Computed values

Task: estimate the r²SCAN+rVV10 result for VPt3 (P63/mmc).
Answer: volume of the conventional unit cell (8 atoms) 117.3 Å³ and volume per atom 14.67 Å³

Task: estimate the r2SCAN result for Mg2MnAl2 (I4/mmm).
Answer: volume of the conventional unit cell 174.0 Å³ and number of formula units Z 2

Q: What does PBEsol give for Y2LuScS6 (C2/m)?
A: The volume of the conventional unit cell (20 atoms) is 413.7 Å³.

Task: estimate the PBEsol result for beta-cristobalite-type GeO2 (I-42d).
Answer: volume of the conventional unit cell 193.0 Å³ and number of formula units Z 4